Calculated properties

Task: estimate the HSE result for N1 Se2 (P1).
Answer: electronic dielectric constant 4.72, refractive index 2.17, refractive index anisotropy (Δn) 0.933, reflectivity below the band gap 0.137 and electronic dipole polarizability 11.1 Å³ per formula unit